First-principles data

At the HSE06 level, a $\mathrm{O_{Cl}}$ center in NbSe$_2$Cl$_2$ (P$\bar{1}$) (site 2i at 0.16 0.99 0.78) (remark: further charges may be stable) shows a transition level above valence band (0/-1) of 1.38 eV and a transition level below conduction band (0/-1) of 0.49 eV. At the PET-MAD-S 1.6 (machine-learned potential) level, CaWO4 (P2/c) (+1.6% biaxial strain in the (100) plane, other dimensions held) shows an energy relative to the unstrained cell of 4.549 meV/atom and a mean in-plane stress, positive in tension of 3.503 GPa.